Cu3AlS4 (I-42m) by HSE06 => computed electronic band gap 0.00 eV
RbGdMgSe3 (Cmcm) by HSE06 => computed electronic band gap 3.28 eV
Al2SiS (I-42d) by HSE06 => computed electronic band gap 1.75 eV
V5S6 (P-31c) by HSE06 => computed electronic band gap 0.00 eV